First-principles data

Within r2SCAN, PtO(PO4) (C2/c) is found to have an unscreened Drude plasma frequency ħω_p of 1.55 eV, a minimum Drude plasma frequency over polarization directions of 0.60 eV, a lowest-energy plasmon of 1.67 eV, a transparency window width above the plasmon energy of 0.00 eV, a solar energy absorption of an opaque layer of 75 % and a T_lum (film thickness 10 nm) of 85 %.

Within r2SCAN, SrPd₂Sb₂ (P4/nmm, no. 129) is found to have an unscreened Drude plasma frequency ħω_p of 4.07 eV, a minimum Drude plasma frequency over polarization directions of 2.57 eV, a lowest-energy plasmon of 13.43 eV, a LSPR quality factor −ε′/ε″ (λ = 633 nm) of 0.87, a solar energy absorption of an opaque layer of 39 % and a T_lum (film thickness 10 nm) of 57 %.

SrMg₂Ir₂ (I4/mmm, no. 139) was studied in r2SCAN, where its unscreened Drude plasma frequency ħω_p equals 1.58 eV, its minimum Drude plasma frequency over polarization directions equals 1.06 eV, its lowest-energy plasmon equals 9.48 eV, its solar energy absorption of an opaque layer equals 46 %, its T_lum (film thickness 10 nm) equals 18 % and its hyperbolic bandwidth equals 0.00 eV.

CaPt₃As (I4mm, no. 107) was studied in r2SCAN, where its unscreened Drude plasma frequency ħω_p equals 3.76 eV, its minimum Drude plasma frequency over polarization directions equals 3.50 eV, its lowest-energy plasmon equals 13.89 eV, its LSPR quality factor −ε′/ε″ (λ = 633 nm) equals 0.06, its solar energy absorption of an opaque layer equals 43 % and its T_lum (film thickness 10 nm) equals 26 %.

Within r2SCAN, Sc₃Pt₄Ga₄ (Immm, no. 71) is found to have an unscreened Drude plasma frequency ħω_p of 3.96 eV, a minimum Drude plasma frequency over polarization directions of 3.10 eV, a lowest-energy plasmon of 13.31 eV, a LSPR quality factor −ε′/ε″ (λ = 633 nm) of 0.05, a solar energy absorption of an opaque layer of 39 % and a T_lum (film thickness 10 nm) of 25 %.

CaPt₆B₃ (Cm, no. 8) was studied in r2SCAN, where its unscreened Drude plasma frequency ħω_p equals 3.45 eV, its minimum Drude plasma frequency over polarization directions equals 2.85 eV, its LSPR quality factor −ε′/ε″ (λ = 633 nm) equals 0.23, its solar energy absorption of an opaque layer equals 39 %, its T_lum (film thickness 10 nm) equals 23 % and its hyperbolic bandwidth equals 0.00 eV.

Ca₂Ni₄Ge₃P (P4̄m2, no. 115) was studied in r2SCAN, where its unscreened Drude plasma frequency ħω_p equals 4.57 eV, its minimum Drude plasma frequency over polarization directions equals 2.35 eV, its lowest-energy plasmon equals 16.24 eV, its LSPR quality factor −ε′/ε″ (λ = 633 nm) equals 0.59, its solar energy absorption of an opaque layer equals 38 % and its T_lum (film thickness 10 nm) equals 41 %.

Ba₃Zn₁₁ (Immm, no. 71) was studied in r2SCAN, where its unscreened Drude plasma frequency ħω_p equals 3.74 eV, its minimum Drude plasma frequency over polarization directions equals 3.19 eV, its lowest-energy plasmon equals 9.61 eV, its LSPR quality factor −ε′/ε″ (λ = 633 nm) equals 0.12, its solar energy absorption of an opaque layer equals 39 % and its T_lum (film thickness 10 nm) equals 26 %.